According to PBE, ScAlO₃ [No. 146] has a unit cell volume (hexagonal axes, 30 atoms) of 319.2 Å³ and a volume per atom of 10.64 Å³. At the HSE06 level, TiAu₅ [No. 65] shows a cell volume (12 atoms) of 208.7 Å³ and a volume per atom of 17.39 Å³. According to vdW-DF3-opt2, monoclinic GaTe has a cell volume (Z = 12) of 727.9 Å³. At the HISS+SOC level, FrK₃Cl₄ [No. 65] shows a cell volume V (16 atoms) of 560.3 Å³. At the r²SCAN+D3 level, BaYb2CuO5 [Pnma] shows a unit cell volume (Z = 4) of 470.9 Å³. At the r²SCAN+rVV10 level, SrLa2TiO6 [R-3] shows a unit cell volume (hexagonal axes) of 434.5 Å³ and a number of formula units Z of 3. According to r2SCAN, NaSrSb [No. 62] has a cell volume (Z = 4) of 385.0 Å³. At the vdW-DF-cx level, Y3Au3Ag3Al2Ga [Imm2] shows a unit cell volume (24 atoms) of 461.8 Å³. According to PET-MAD-S 1.6 (machine-learned potential), cubic GeTe [No. 225] has a unit cell volume of 213.1 Å³ and a number of atoms in the cell of 8. According to r²SCAN+rVV10, BeInF₅ [No. 15] has a unit cell volume (28 atoms) of 391.4 Å³. At the r²SCAN+rVV10 level, Tl₃TmTe₆ [No. 12] shows a unit-cell volume (40 atoms) of 1348 Å³ and a volume per atom of 33.70 Å³. According to r2SCAN, cubic NbN has a volume of the conventional unit cell (8 atoms) of 88.06 Å³. At the HSE06 level, Sc2TaCo2 [Cmmm] shows a cell volume (Z = 2) of 170.8 Å³ and a volume per atom of 17.08 Å³. According to r²SCAN+U, Ba₄Fe₄O₉ [No. 35] has a volume of the conventional unit cell of 526.3 Å³, a number of formula units Z of 2 and a volume per atom of 15.48 Å³. At the r2SCAN level, BaSeO3 [Pnma] shows a unit cell volume of 350.0 Å³ and a number of atoms in the cell of 20. At the r2SCAN level, Li₂PbSnS₄ [No. 121] shows a conventional cell volume of 357.1 Å³ and a number of atoms in the cell of 16. According to r2SCAN, Pt₃CuAg₂ [No. 166] has a volume of the conventional unit cell (hexagonal axes) of 274.3 Å³, a number of atoms in the cell of 18 and a volume per atom of 15.24 Å³. At the AM05 level, CsNO₂ [No. 44] shows a cell volume (8 atoms) of 195.2 Å³ and a volume per atom of 24.40 Å³. According to r2SCAN, Mg2Zn3S4Se [Imm2] has a unit cell volume of 428.3 Å³ and a number of formula units Z of 2. At the r2SCAN level, Mg₂Rh₂B [No. 71] shows a unit-cell volume (Z = 2) of 142.7 Å³. According to PBE, Na₂LiScF₆ [No. 225] has a unit cell volume (40 atoms) of 516.0 Å³. According to r2SCAN, UGeSe [I4/mmm] has a unit cell volume of 271.9 Å³ and a number of formula units Z of 4. At the r2SCAN level, Fe₄Mo₂O₁₃ [No. 2] shows a cell volume of 247.4 Å³ and a number of formula units Z of 1. At the TPSS level, LiLaAg₂ [No. 166] shows a unit cell volume (hexagonal axes) of 275.6 Å³ and a number of formula units Z of 3. According to HSE12s, Pd₂CoCuIn₈ [No. 139] has a volume of the conventional unit cell of 503.8 Å³ and a number of formula units Z of 2. According to r2SCAN, cotunnite HfO₂ [No. 62] has a unit cell volume (Z = 4) of 118.9 Å³ and a volume per atom of 9.910 Å³. According to r2SCAN, LiEuN [No. 131] has a unit cell volume of 98.64 Å³ and a number of atoms in the cell of 6. According to r2SCAN, TiMnAs [No. 62] has a volume of the unit cell (12 atoms) of 175.2 Å³ and a volume per atom of 14.60 Å³. At the EAM (force field) level, PtCuAl₄ [No. 123] shows a volume of the unit cell of 104.4 Å³ and a number of atoms in the cell of 6. At the r²SCAN+D4+SOC level, C₃IN [No. 11] shows a unit cell volume of 214.0 Å³ and a number of atoms in the cell of 10. At the PBE+D3(BJ) level, BiAsTe [No. 156] shows a cell volume V of 258.9 Å³, a number of formula units Z of 3 and a volume per atom of 28.76 Å³. At the r2SCAN level, TaIrGe [No. 111] shows a cell volume of 219.2 Å³ and a number of atoms in the cell of 12.